DFT results

- N₂O (nitrous oxide) (Pnma): rev-vdW-DF2 unit cell volume 192.1 Å³, number of formula units Z 4, volume per atom 16.01 Å³
- B3 aluminum phosphide: PBEsol+D3 unit cell volume (Z = 4) 163.4 Å³
- WMo₅ (P2/m): GGA-PBEsol unit cell volume (6 atoms) 92.52 Å³
- Al₂SbPO₈ (P222): SevenNet-l3i5+D3(BJ) (machine-learned potential) unit cell volume (Z = 1) 178.1 Å³
- rock salt yttrium monotelluride: PET-OMAD-S (machine-learned potential) unit cell volume 223.5 Å³, number of atoms in the cell 8, volume per atom 27.94 Å³
- Mg2Ge3O8 (R-3m): HSE unit cell volume (hexagonal axes, Z = 3) 397.8 Å³
- Ni2CoIn3 (Cmmm): r²SCAN unit cell volume 204.2 Å³, number of formula units Z 2
- ordered CdS₀.₇₅Te₀.₂₅ (Cm): HSE unit cell volume 444.4 Å³, number of atoms in the cell 16, volume per atom 27.77 Å³
- VFeCoSi (F4̄3m): r²SCAN unit cell volume 177.1 Å³, number of formula units Z 4
- HoSbO₄ (P2₁/c): r²SCAN unit cell volume 295.9 Å³, number of formula units Z 4, volume per atom 12.33 Å³
- In₃NPSb (P3m1): GGA-PBEsol unit cell volume 146.7 Å³, number of formula units Z 1, volume per atom 24.45 Å³
- TiNbAl3Pt3 (Pmm2): HSE unit cell volume (16 atoms) 246.9 Å³
- CaRuO3 (Pnma): r²SCAN unit cell volume (Z = 4) 226.7 Å³, volume per atom 11.34 Å³
- In₄Ga₃Sn (Pc): r²SCAN unit cell volume 382.2 Å³, number of formula units Z 2, volume per atom 23.89 Å³
- ScCu₂AlGa₂ (Cccm): GGA-PBEsol unit cell volume 364.1 Å³, number of formula units Z 4
- PbSnZr₂O₆ (P4/mmm): MACE-MPA-0 (machine-learned potential) unit cell volume (10 atoms) 147.8 Å³